First-principles data

1. Y2AuSn (Amm2, no. 38): DFT (r2SCAN) volume of the conventional unit cell 208.4 Å³, number of atoms in the cell 8, volume per atom 26.05 Å³
2. rock salt magnesium sulphide (Fm-3m, no. 225): DFT-PBE unit cell volume 142.5 Å³, number of formula units Z 4, volume per atom 17.82 Å³